r²SCAN+rVV10 run on orthorhombic Ba₂AlCrTe₅ (#36) finished: bulk/shear modulus ratio = 1.92, longitudinal sound velocity vL = 3.21 km s⁻¹, transverse speed of sound = 1.78 km s⁻¹, vm = 1.99 km s⁻¹, θ_Debye = 184 K, minimum lattice thermal conductivity = 0.36 W/mK
DFT-r2SCAN run on monoclinic HfNbNiGe₂ (#12) finished: imaginary part of the interband dielectric function at 3 eV = 16, imaginary part of the interband dielectric function at 5 eV = 11
HSE06 + SOC run on InAs/Al0.8125Ga0.1875As0.125Sb0.875 on InP0.6875Sb0.3125(001) finished: band offset CBM(Al₀.₈₁₂₅Ga₀.₁₈₇₅As₀.₁₂₅Sb₀.₈₇₅) − CBM(InAs) = 1.372 eV, band offset VBM(InAs) − VBM(Al₀.₈₁₂₅Ga₀.₁₈₇₅As₀.₁₂₅Sb₀.₈₇₅) = -0.216 eV, calculated band gap Eg of InAs = 0.300 eV, calculated band gap Eg of Al₀.₈₁₂₅Ga₀.₁₈₇₅As₀.₁₂₅Sb₀.₈₇₅ = 1.455 eV
DFT-r2SCAN run on Al/ZnS(001) Schottky contact finished: specific interfacial energy = 0.22 J/m2
DFT-HSE06 run on trigonal Mg₂Hg₆S₅Se₃ (#156) finished: calculated minimum direct band gap = 0.411 eV
r²SCAN + SOC run on orthorhombic MgP₂ (#64), hole-type charge carriers (remark: The undoped crystal's own electrons and holes change the coefficient by 10 μV/K or more up to 10¹⁸ per cm³ at 900 K, and the second set's often at heavier doping and lower temperature too. Those values hang on the gap, and on giving electrons and holes the same relaxation time. r2SCAN usually makes a gap too narrow. HSE06 gives these bands a gap of 1.30 eV) finished: thermoelectric power at 300 K and a carrier density of 1e+18 cm⁻³ = 477 μV/K, thermoelectric power at 300 K and a carrier density of 1e+19 cm⁻³ = 282 μV/K, thermoelectric power at 300 K and a carrier density of 1e+20 cm⁻³ = 114 μV/K
DFT-r2SCAN run on tetragonal ScMn₂Al (#99) finished: plasma energy ħω_p = 3.06 eV, square root of the mean-square Fermi velocity = 3.79 ×10⁵ m/s, ρλ = 21.3 ×10⁻¹⁶ Ω m², smallest intraband plasma frequency = 0.57 eV, maximum plasma energy ħω_p = 3.73 eV, ρ0λ along the best axis = 14.4 ×10⁻¹⁶ Ω m²
DFT-r2SCAN run on LaRuIrP2 (P4/nmm) finished: modulus of rigidity = 90.4 GPa, modulus of elasticity in tension = 231 GPa, Poisson's ratio = 0.28, theoretical density = 9.66 g/cm^3, incompressibility K = 171 GPa, universal anisotropy factor AU = 0.04
DFT-PBEsol run on Hf2TiBi (Cmcm) finished: lattice parameter along the a axis = 4.208 Å, unit-cell edge length b = 19.57 Å, unit-cell parameter c = 4.232 Å, theoretical density = 11.70 g/cm^3, average distance from each atom to its closest neighbor = 2.908 Å
DFT-r2SCAN run on hexagonal DyPtAs (#194) finished: modulus of rigidity = 50.1 GPa, modulus of elasticity in tension = 133 GPa, Poisson's ratio = 0.32, theoretical density = 12 g/cm^3, incompressibility K = 118 GPa, universal anisotropy factor AU = 0.35
DFT-r2SCAN run on Mg6PdAu2 (P-3m1) finished: plasma energy ħω_p = 6.79 eV, square root of the mean-square Fermi velocity = 10.3 ×10⁵ m/s, ρλ = 11.5 ×10⁻¹⁶ Ω m², smallest intraband plasma frequency = 6.28 eV, maximum plasma energy ħω_p = 7.03 eV, ρ0λ along the best axis = 11.0 ×10⁻¹⁶ Ω m²
r²SCAN+rVV10 run on orthorhombic NaTlCaBr₄ (#74) finished: dNN(Ca–Br) = 2.86 Å, dNN(Na–Br) = 2.91 Å, dNN(Tl–Br) = 3.15 Å
DFT-HSE06 run on chalcopyrite CuAlS₂ (#122) finished: E_f = -0.97 eV/atom
HISS run on orthorhombic NiAgIn₂ (#44) finished: density of states within about 0.2 eV of the Fermi energy = 0.350 states/eV per atom, mean Fermi velocity ⟨vF⟩ = 9.391 10⁵ m/s
DFT-PBEsol run on tetragonal CsIF (#139) finished: E_f = -1.91 eV/atom
DFT (LDA) run on ZrS2 (R-3m), +3% biaxial strain in the (0001) plane finished: calculated energy band gap = 0.73 eV; vs experiment: unstrained ZrS2 (1T, P-3m1): band gap = 1.68 eV
r²SCAN with HSE06 band edges run on xenotime-type ScAsO₄, Mn_Sc, defect formation energy minimized over growth conditions (remark: further charges may be stable) finished: defect formation energy at the valence band maximum (q = -1) = 3.68 eV, defect formation energy at the valence band maximum (q = -2) = 9.40 eV, defect formation energy at the valence band maximum (q = -3) = 15.09 eV
r²SCAN+rVV10 run on MgAl₂O₄(100) (Fd-3m)/Si(110) (Fd-3m) stack, coincidence cell 3 finished: shortest nearest-neighbour distance across the interface = 1.68 Å
DFT-r2SCAN run on Pd4GaBi5 (C2/m) finished: lightness (L*) = 82, a* = 0.00, b* coordinate in CIELAB colour space = 2, C* value in CIELAB color space = 2
DFT-HSE06 run on orthorhombic MgCd₂Zn₂S₅ (#44) finished: minimum optical phonon frequency ω_min at the Γ point (imaginary modes negative) = 46.96 cm-1
HSE06 + SOC run on WMoS4 (Cmm2) finished: intrinsic S at 900 K = -60 μV/K
r²SCAN+rVV10 run on monoclinic RbAuBr₄ (#14) finished: elastic stiffness constant C44 = 11.1 GPa, elastic stiffness constant C55 = 5.7 GPa, elastic stiffness constant C66 = 7.2 GPa, elastic stiffness constant C15 = 1.4 GPa, elastic stiffness constant C25 = -1.2 GPa, elastic stiffness constant C35 = -0.8 GPa
DFT-r2SCAN run on monoclinic Ba₂Zn₂ClF₇ (#11) (remark: without LO-TO splitting) finished: highest Γ-point phonon frequency = 498 cm-1
r²SCAN+U run on cubic Cs₂UBr₆ (#225) finished: effective valence band density of states (300 K) = 1.5e+20 cm^-3, separation of the two highest valence bands in the VBM spin channel = 0.00 eV, absolute VBM↑–VBM↓ separation = 0.90 eV
DFT-r2SCAN run on trigonal B₄P₃Sb (#156), +0.5% axial strain in the [1-100] direction finished: minimum optical phonon frequency ω_min at the Γ point (imaginary modes negative) = 110.5 cm-1
DFT-r2SCAN run on hexagonal CaGaSi (#194) finished: dNN(Ga–Si) = 2.41 Å, dNN(Ca–Ga) = 3.07 Å, dNN(Ca–Si) = 3.13 Å
DFT-r2SCAN run on monoclinic Pd₂CoSn₄ (#12), +1.5% (001) biaxial strain finished: density of states within about 0.2 eV of the Fermi energy = 0.440 states/eV per atom, elastic strain energy = 2.960 meV per atom, average of the two in-plane principal stresses (tension taken as positive) = 1.520 GPa
PET-MAD-S 1.6 (machine-learned potential) run on monoclinic Cu₆SiGe (#11), (2+2) SL finished: average volume per atom = 11.9 Å³/atom
DFT-r2SCAN run on hexagonal LaTa₇O₁₉ (#188) finished: averaged La self-IFC = 185 N/m, averaged Ta self-IFC = 485 N/m, averaged O self-IFC = 244 N/m
DFT-r2SCAN run on cubic Pd₃BBi (#221) finished: principal EFG component Vzz at the Pd site = -2.10 ×10²¹ V/m², Pd quadrupolar asymmetry parameter ηQ = 0.00, absolute value of the nuclear quadrupole coupling constant of palladium = 33.6 MHz, max. NQR freq. (Pd) = 10.1 MHz, principal EFG component Vzz at the B site = 0.00 ×10²¹ V/m², principal EFG component Vzz at the Bi site = 0.00 ×10²¹ V/m²
r²SCAN+rVV10 with HSE06 band edges run on monolayer ZrS2 on TiTe2 (remark: this method failed a lab check: a barrier's change between two contacts, against spectra) finished: barrier height ΦBn = 0.284 eV, barrier height ΦBp = 1.702 eV
DFT-r2SCAN run on hexagonal Zr₂CoAs₂ (#194) finished: occupation n_4p per As atom = 3.8, band center ε_4p − EF of occupied As states = -4.35 eV